First-principles data

We ran r2SCAN+rVV10 on U2O3Br4 [C2/m] and found that its total spin moment is 0.00 μB per formula unit.
When CuZn4O5 [R3m] is calculated with DFT (PBE) (remark: another spin order may be lower), the total spin moment is 0.50 μB per formula unit.
When double perovskite Ba2CdWO6 is calculated with PBE0, the total spin moment is 0.00 μB per formula unit.
We ran r2SCAN+U+rVV10 on Ti3Br7Cl [Cm] and found that its total spin moment is 4.00 μB per formula unit.
When BaCuV2O7 [Pnma] is calculated with r2SCAN+U (remark: the magnetic order is undecided), the total spin moment is 1.00 μB per formula unit.
We ran r2SCAN+rVV10 on CuAl5Te8 [C2] and found that its total spin moment is 0.00 μB per formula unit.
We ran DFT (r2SCAN) on PbHo2Te4 [Pnma] (remark: 4f moments left out) and found that its total spin moment is 0.00 μB per formula unit.
When Ac2Pt4Ge [P21/m] is calculated with DFT (r2SCAN), the total spin moment is 0.00 μB per formula unit.